First-principles data

Q: What does DFT (r2SCAN) give for orthorhombic Cs<sub>5</sub>SnP<sub>3</sub> (space group Pnma, #62)?
A: The optical dielectric constant calculated with r2SCAN is 5.51.

Q: What does DFT (r2SCAN) give for monoclinic In<sub>3</sub>AsP<sub>2</sub> (space group Cc, #9)?
A: The optical dielectric constant calculated with r2SCAN is 10.49.

Q: What does DFT (r2SCAN) give for monoclinic Cu<sub>2</sub>CdSiTeSe<sub>3</sub> (space group Cm, #8)?
A: The optical dielectric constant calculated with r2SCAN is 9.11.

Q: What does DFT (r2SCAN) give for tetragonal CdGa<sub>6</sub>As<sub>4</sub>Se<sub>4</sub> (space group P-42m, #111)?
A: The optical dielectric constant calculated with r2SCAN is 8.74.

Task: estimate the DFT (r2SCAN) result for Sr6Y2Al4O15 (space group P2/c).
Answer: optical dielectric constant calculated with r2SCAN 3.28

Task: estimate the DFT (r2SCAN) result for hexagonal LuGaO<sub>3</sub> (space group P6<sub>3</sub>cm, #185).
Answer: optical dielectric constant calculated with r2SCAN 3.97

Q: What does DFT (r2SCAN) give for tetragonal Ag<sub>2</sub>AlBSe<sub>4</sub> (space group I-4, #82)?
A: The optical dielectric constant calculated with r2SCAN is 7.02.